Calculated properties

Within PET-OMat-S+D3(BJ) (machine-learned potential), a sheet of rhombohedral Ti$_2$N$_2$ClBr [R3m] (2 layers thick) is found to have a cleavage energy E$_{cl}$ of 0.4 J m-2. monoclinic Cd$_2$Ti$_3$O$_8$ [C2/m] was studied in r2SCAN, where its formation enthalpy equals -2.7 eV atom⁻¹. orthorhombic FeOF [Pmn2$_1$] was studied in r²SCAN+U, where its largest altermagnetic band splitting equals 0.62 eV, its mean altermagnetic band splitting equals 0.067 eV and its energy gain of the most stable altermagnetic configuration over the lowest non-altermagnetic one equals 18.1 meV per magnetic atom. monoclinic ordered AsTe$_{0.75}$S$_{0.25}$ [C2/c] was studied in r²SCAN+rVV10 (remark: without LO-TO splitting), where its highest-frequency Γ mode without LO–TO splitting equals 342 1/cm. Rb5InPb8 [R-3m] was studied in r²SCAN+rVV10, where its density equals 6.71 g/cm³, its signed distance to the hull of all other phases (positive above) equals -12 meV per atom and its cohesive energy of the solid equals 2.55 eV atom⁻¹. B3 BeS (external pressure of 3 GPa) was studied in PBEsol, where its volume equals 14 A^3/atom. Within PBEsol, GaBP2 [P-4m2] (remark: without LO-TO splitting) is found to have a highest-frequency Γ mode without LO–TO splitting of 696 1/cm. cubic SrPb$_3$Se$_4$ [Pm$\bar{3}$m] was studied in PET-OMAD-S (machine-learned potential), where its volume equals 29 A^3/atom.